Computed values

r²SCAN gives zirconium tantalum ruthenium silicide (Zr2TaRu5Si2) [P4/mbm] a DOS at EF of 0.42 per eV per atom.

r²SCAN predicts that Zr3Zn2Al [P4/mmm] has a DOS at EF of 0.66 per eV per atom.

r²SCAN predicts that LiFePt6 [Fm-3m] has a DOS at EF of 0.66 per eV per atom.

r²SCAN predicts that intermetallic TiNb3 [P4/mmm] has a DOS at EF of 1.47 per eV per atom.

r²SCAN predicts that intermetallic Ta2VIr [P42/mmc] has a DOS at EF of 0.45 per eV per atom.

r²SCAN predicts that lanthanum manganese carbide (La2MnC4) [Ibam] has a DOS at EF of 0.39 per eV per atom.

r²SCAN gives La5Ru2Au2 [Cmce] a DOS at EF of 0.52 per eV per atom.

r²SCAN+rVV10 predicts that magnesium tin phosphide (MgSnP) [C2/m] has a DOS at EF of 0.002 per eV per atom.

r²SCAN+rVV10 predicts that francium thallium silver iodide (Fr2TlAgI6) [Fm-3m] has a DOS at EF of 0.28 per eV per atom.

r²SCAN gives intermetallic CaLaAl [P63/mmc] a DOS at EF of 0.19 per eV per atom.

r²SCAN gives Co5RuAl6 [Cmmm] a DOS at EF of 0.21 per eV per atom.

r²SCAN predicts that strontium copper bismuth arsenide (Sr2Cu4BiAs3) [P-4m2] has a DOS at EF of 0.26 per eV per atom.

r²SCAN gives Y2Cu2Ga [Immm] a DOS at EF of 0.61 per eV per atom.

r²SCAN gives intermetallic MgHfRuPt [F-43m] a DOS at EF of 0.096 per eV per atom.

r²SCAN predicts that zirconium titanium silver carbide (Zr2TiAgC) [P4/mmm] has a DOS at EF of 0.53 per eV per atom.

r²SCAN predicts that lithium silver fluoride (LiAg2F4) [Fddd] has a DOS at EF of 0.25 per eV per atom.

r²SCAN gives ordered Hf0.5Ti0.5Si [Pmn21] a DOS at EF of 0.23 per eV per atom.

r²SCAN gives intermetallic TiTa4W [C2/m] a DOS at EF of 1.13 per eV per atom.

r²SCAN predicts that intermetallic AcMgPtZn2 [Imm2] has a DOS at EF of 0.53 per eV per atom.

r²SCAN gives intermetallic YMg5Ni [Cmcm] a DOS at EF of 0.47 per eV per atom.

r²SCAN predicts that yttrium iridium germanide (Y2IrGe2) [P4/mbm] has a DOS at EF of 0.46 per eV per atom.

r²SCAN+U predicts that CuCr2WO8 [Cmmm] has a DOS at EF of 0.16 per eV per atom.

r²SCAN gives V2RuRh [C2/m] a DOS at EF of 0.44 per eV per atom.

r²SCAN gives intermetallic BaRuGa3 [Pm-3m] a DOS at EF of 0.56 per eV per atom.

r²SCAN predicts that zirconium tin carbide (Zr6Sn2C) [Fm-3m] has a DOS at EF of 0.35 per eV per atom.

r²SCAN gives intermetallic La2Cu7Zn3 [P2/m] a DOS at EF of 0.55 per eV per atom.

r²SCAN gives MoRh4Zn3 [P4/mmm] a DOS at EF of 0.35 per eV per atom.

r²SCAN predicts that intermetallic YGa2 [I41/amd] has a DOS at EF of 0.43 per eV per atom.

r²SCAN predicts that intermetallic Ti6CrSn2 [P-62m] has a DOS at EF of 0.42 per eV per atom.

r²SCAN predicts that yttrium iron selenide (Y3FeSe) [P21/m] has a DOS at EF of 0.52 per eV per atom.

r²SCAN predicts that tantalum manganese boride (TaMnB) [Pmma] has a DOS at EF of 0.30 per eV per atom.

r²SCAN+rVV10 predicts that barium lanthanum yttrium telluride (Ba3La3YTe8) [R-3m] has a DOS at EF of 0.36 per eV per atom.